| compound | space group | case | method | remark | average lattice thermal conductivity at 300 K from the Boltzmann transport equation (HSE06, mass of one element changed) [W m-1 K-1] | largest principal value of the HSE06 BTE lattice thermal conductivity tensor at 300 K after mass substitution on one element [W m-1 K-1] | smallest principal value of the HSE06 BTE lattice thermal conductivity tensor at 300 K with the mass of one element artificially altered [W m-1 K-1] | lattice thermal conductivity anisotropy ratio κ_max/κ_min at 300 K (BTE, HSE06, one element's mass changed) | average κ_L without isotope scattering at 300 K (HSE06 BTE, one element's mass modified) [W m-1 K-1] | HSE06 phonon BTE thermal conductivity in the a direction at 300 K with a modified mass for one atomic species [W m-1 K-1] |
|---|---|---|---|---|---|---|---|---|---|---|
| Sc2SiTe | I41/amd, tetragonal | temperature: 300, grain: 20, mass of: Si, mass: 127.6 | Boltzmann equation in the hybrid HSE06, with Si's mass set to 127.6 | without scattering by electrons; metallic, and in good metals electrons carry most of the heat; the lattice part leaves out scattering by electrons, so may be too high | 11.70 | 13.14 | 8.80 | 1.49 | 12.03 | 13.14 |